Q: What does PBEsol give for Sc₂GaC₂ (I4/mmm)?
A: The minimum optical phonon frequency ω_min at the Γ point (imaginary modes negative) is 132.9 1/cm.

Task: estimate the PBEsol result for In₃AlN₄ (P3m1).
Answer: minimum optical phonon frequency ω_min at the Γ point (imaginary modes negative) 66.02 1/cm, mean phonon thermal conductivity κph at a temperature of 300 K 54.60 W/(m·K), in-plane (⊥ c) lattice thermal conductivity at 300 K 62.53 W/(m·K), lattice thermal conductivity in the c direction at 300 K 38.75 W/(m·K) and average lattice thermal conductivity of the isotopically pure crystal at 300 K 54.97 W/(m·K)

Experiment gives ZrO2 (P21/c) a refractive index of 2.15 (monoclinic). Experiment gives ZrO2 (phase not stated) an electronic permittivity of 4.8 (refractive index squared).
Task: estimate the PBEsol result for monoclinic ZrO2 (P21/c).
Answer: minimum optical phonon frequency ω_min at the Γ point (imaginary modes negative) 106.2 1/cm, one-third of the trace of the high-frequency dielectric tensor 5.309 and static refractive index n(0) averaged over directions 2.304

Q: What does PET-OMat-S (machine-learned potential) give for L10 AuCu (+1.5% equibiaxial strain in (001), other strain components zero)?
A: The minimum optical phonon frequency ω_min at the Γ point (imaginary modes negative) is 138.3 1/cm.

Q: What does PBEsol give for WMo₂Ru (Fm-3m)?
A: The minimum optical phonon frequency ω_min at the Γ point (imaginary modes negative) is -56.47 1/cm.

Task: estimate the PBEsol result for Cs₂SrV₄O₁₂ (P4/mmm) (pressure: 1.5 GPa).
Answer: minimum optical phonon frequency ω_min at the Γ point (imaginary modes negative) -25.68 1/cm, one-third of the trace of the high-frequency dielectric tensor 3.390, static refractive index n(0) averaged over directions 1.841 and birefringence Δn (ne − no) -0.035

Task: estimate the PET-OMat-S (machine-learned potential) result for Hf2ZrCN2 (P-3m1).
Answer: minimum optical phonon frequency ω_min at the Γ point (imaginary modes negative) 109.9 1/cm

Q: What does PET-OMat-S (machine-learned potential) give for δ-hafnium mononitride (+1.6% [110] uniaxial strain)?
A: The minimum optical phonon frequency ω_min at the Γ point (imaginary modes negative) is 465.4 1/cm.

Task: estimate the PET-MAD-S 1.6 (machine-learned potential) result for TiCuAl₂ (P4/mmm).
Answer: minimum optical phonon frequency ω_min at the Γ point (imaginary modes negative) 166.9 1/cm

Task: estimate the PBEsol result for LiBGeO4 (I-4).
Answer: minimum optical phonon frequency ω_min at the Γ point (imaginary modes negative) 230.9 1/cm, mean phonon thermal conductivity κph at a temperature of 300 K 19.42 W/(m·K), in-plane (⊥ c) lattice thermal conductivity at 300 K 19.66 W/(m·K), lattice thermal conductivity in the c direction at 300 K 18.92 W/(m·K) and average lattice thermal conductivity of the isotopically pure crystal at 300 K 20.18 W/(m·K)

Q: What does PBEsol give for Na3As-type trisodium phosphide?
A: The minimum optical phonon frequency ω_min at the Γ point (imaginary modes negative) is 87.24 1/cm.

Task: estimate the PBEsol result for RbO₃Br (R3m).
Answer: minimum optical phonon frequency ω_min at the Γ point (imaginary modes negative) 74.78 1/cm

Task: estimate the SevenNet-l3i5 (machine-learned potential) result for hcp Mg (P63/mmc) (+0.5% biaxial strain in the (0001) plane).
Answer: minimum optical phonon frequency ω_min at the Γ point (imaginary modes negative) 111.3 1/cm